Calculated properties

Cu2ZnGeSe2S2 (Pmn2_1) by r²SCAN -> isochoric specific heat at 298 K 0.379 J/(g K)
CrGa4 (Im-3m) by r²SCAN -> density of states within about 0.4 eV of the Fermi level 0.211 states/eV per atom
kesterite-type Ag2ZnGeS4, vacant Ge site (Va_Ge), Δμ at the growth limit of lowest defect ΔH_f by r²SCAN with HSE06 band edges (remark: further charges may be stable) -> formation energy with Fermi level at valence band top (charge +2) 0.92 eV, formation energy with Fermi level at valence band top (charge +1) 1.63 eV, formation energy with Fermi level at valence band top (charge 0) 2.46 eV, formation energy with Fermi level at valence band top (charge -1) 3.92 eV, formation energy with Fermi level at valence band top (charge -2) 5.43 eV, formation energy with Fermi level at valence band top (charge -3) 7.70 eV
CeBr2 (R3m) by r²SCAN+rVV10 -> electron density of states mass 19 m_e, effective density of conduction states at 300 K 2e+21 per cm³, distance to the next conduction band of its spin 0.07 eV, distance to the conduction bottom of the other spin 0.36 eV, hole mass 2.3 m_e, hole density of states mass 3.5 m_e
Au8InGa2 (C2/m) by r²SCAN -> electrons per atom (filled shells, Ga 4s) 1.4, band centre from the Fermi level (filled shells, Ga 4s) -6.94 eV, electrons per atom (filled shells, Ga 4p) 2.4, band centre from the Fermi level (filled shells, Ga 4p) -4.33 eV
CuNO3 (copper(I) nitrate) (R-3c) by r²SCAN with spin–orbit coupling -> r2SCAN gap with the coupling 0.47 eV
MgZrO3 (magnesium zirconate) (P4mm) by GW (G0W0 from PBE) -> calculated band gap 3.56 eV
BeSiN2 (beryllium silicon nitride) (Pmc2_1) by Boltzmann equation in r²SCAN -> share of the lattice thermal conductivity that is tunnelling between modes at 300 K by the Boltzmann equation in r2SCAN 0.06 %, ratio of the best direction's lattice thermal conductivity to the worst's at 300 K by the Boltzmann equation in r2SCAN 1.94, lattice thermal conductivity in its worst direction at 300 K by the Boltzmann equation in r2SCAN 141.38 W/(m K), mean width of the phonons, as a share of their frequency, at 300 K by the Boltzmann equation in r2SCAN 0.15 %, mean lattice thermal conductivity in r2SCAN at 300 K 194.7 W/(m K)
KCdAsBr6 (P312) by r²SCAN+rVV10 -> mean electron mass 1.30 m_e
Na12Li3CuMg4Mo12O48 (02-21) surface (R-3) by r²SCAN -> surface energy 0.47 J/m2
ordered In0.375Ga0.625Sb (R3m) by GGA-PBEsol -> energy of formation -0.08 eV/atom
In2S3 (indium sulfide) (I4_1md) by r²SCAN and r²SCAN+rVV10 (remark: signs depend on the cell's orientation) -> electrons' part of the Pockels coefficient (r33) -1.84 pm/V, electrons' part of the Pockels coefficient (r51) 0.42 pm/V, electrons' part of the Pockels coefficient (r13) 0.41 pm/V